Calculated properties

Sc2CoNiZn2 [C2/m]; WC (remark: doubtful: it includes the strain energy of another functional's geometry); configurational energy (Pmma ordering taken as zero): -4.600 meV atom⁻¹